According to r2SCAN0, triclinic Ba7Sr8Mg(O2)16 [P1, triclinic] has a magnetic moment of 0.00 μB per formula unit.
According to DFT-r2SCAN, monoclinic Pd6PtAu2 [C2/m, monoclinic] has a magnetic moment of 2.20 μB per formula unit.
According to r2SCAN+SOC, V2CrB6 [P6/mmm] has a magnetic moment of 1.33 μB per formula unit.
At the r2SCAN+U level, monoclinic V3O7 [C2/c, monoclinic] (remark: the magnetic order is undecided) shows a magnetic moment of 1.0 μB per formula unit.